{"compound": "K2NiF4-type Sr₂SnO₄", "space_group": "I4/mmm", "method": "PBEsol", "unit cell volume (Z = 2) [Å³]": 206.3}
{"compound": "trigonal ordered Zr₀.₅Ti₁.₅NS", "space_group": "P3m1", "method": "r2SCAN-L", "conventional cell volume (8 atoms) [Å³]": 103.3}
{"compound": "C16 Zr₂Ni", "space_group": "I4/mcm", "method": "PBEsol", "unit cell volume (Z = 4) [Å³]": 212.4}
{"compound": "tetragonal Au₂ZnCl₄", "space_group": "I4̄", "method": "TM", "remark": "doubtful: it relaxed to a cell whose proportions differ from the given one's by over 8%", "conventional cell volume [Å³]": 323.4, "number of formula units Z": 2}
{"compound": "trigonal Nb₃Mn₅Co₃Zn", "space_group": "P3m1", "method": "PBEsol", "volume of the unit cell (Z = 1) [Å³]": 146.8}
{"compound": "TlAgCdTe2", "space_group": "Pnma", "method": "r2SCAN+rVV10", "cell volume [Å³]": 595.8, "number of atoms in the cell": 20, "volume per atom [Å³]": 29.79}
{"compound": "monoclinic C₂₆H₁₆O₂", "space_group": "P2/c", "method": "r2SCAN+D4", "cell volume [Å³]": 826.9, "number of formula units Z": 2}
{"compound": "rock-salt ZrN", "space_group": "Fm-3m", "method": "LDA", "cell volume V (Z = 4) [Å³]": 92.47}
{"compound": "tetragonal BaZn₂Si₂", "space_group": "I4/mmm", "method": "LDA", "unit cell volume [Å³]": 192.3, "number of formula units Z": 2, "volume per atom [Å³]": 19.23}
{"compound": "rhombohedral Hf₂Zr₂CN₃", "space_group": "R3̄m", "method": "r2SCAN", "cell volume (hexagonal axes, Z = 3) [Å³]": 288.6}
{"compound": "ZrTi4Be5", "space_group": "P4/mmm", "method": "r2SCAN+rVV10", "conventional cell volume [Å³]": 131.2, "number of formula units Z": 1, "volume per atom [Å³]": 13.12}
{"compound": "monoclinic Ta₄NbW", "space_group": "C2/m", "method": "PBEsol", "unit cell volume [Å³]": 207.0, "number of atoms in the cell": 12, "volume per atom [Å³]": 17.25}
{"compound": "orthorhombic K₂CrO₃", "space_group": "Cmc2₁", "method": "r2SCAN", "cell volume V (Z = 4) [Å³]": 435.4}
{"compound": "ZrNiB4", "space_group": "P-62m", "method": "PBE", "unit-cell volume (Z = 3) [Å³]": 165.1, "volume per atom [Å³]": 9.170}
{"compound": "cubic Sc₃InS", "space_group": "Pm3̄m", "method": "optB86b-vdW", "cell volume V [Å³]": 109.8, "number of formula units Z": 1}
{"compound": "monoclinic C₁₄H₁₀N₄O₆", "space_group": "P2₁/c", "method": "r2SCAN+rVV10", "unit-cell volume [Å³]": 652.8, "number of atoms in the cell": 68}
{"compound": "Mg2Cd2HgSeTe4", "space_group": "Cm", "method": "HSE06", "volume of the conventional unit cell [Å³]": 666.7, "number of formula units Z": 2}
{"compound": "TiMoReSe6", "space_group": "P3m1", "method": "r2SCAN+rVV10", "unit cell volume (Z = 1) [Å³]": 188.2}
{"compound": "trigonal LaInO₃", "space_group": "P3m1", "method": "PBEsol", "conventional cell volume (Z = 1) [Å³]": 71.23, "volume per atom [Å³]": 14.25}
{"compound": "monoclinic K₂SnI₂Cl₂", "space_group": "C2/m", "method": "r2SCAN+rVV10", "cell volume V [Å³]": 518.7, "number of atoms in the cell": 14}
{"compound": "2H-ScCuO2", "space_group": "P63/mmc", "method": "r2SCAN", "volume of the conventional unit cell (8 atoms) [Å³]": 101.7}
{"compound": "rhombohedral V₂IrC", "space_group": "R3m", "method": "PET-OMat-S (machine-learned potential)", "unit cell volume (hexagonal axes, 12 atoms) [Å³]": 139.0}
{"compound": "trigonal WSiC₂", "space_group": "P3m1", "method": "PBE", "cell volume V [Å³]": 93.10, "number of formula units Z": 2}
{"compound": "tetragonal InBP₂", "space_group": "P4̄m2", "method": "PBE", "conventional cell volume [Å³]": 72.21, "number of formula units Z": 1, "volume per atom [Å³]": 18.05}